First-principles data

LaPd3Si (space group Imma, No. 74) was studied in r2SCAN, where its number of electrons in occupied 3p states per Si atom equals 3.0 and its occupied Si 3p band centre relative to E_F equals -3.43 eV.
Within r2SCAN, La2Sc2As2O (space group I4/mmm) is found to have a number of electrons in occupied 5d states per La atom of 2.3, an occupied La 5d band centre relative to E_F of -1.99 eV, a number of electrons in occupied 4f states per La atom of 0.1, an occupied La 4f band centre relative to E_F of -2.14 eV, a number of electrons in occupied 3d states per Sc atom of 1.7 and an occupied Sc 3d band centre relative to E_F of -2.93 eV.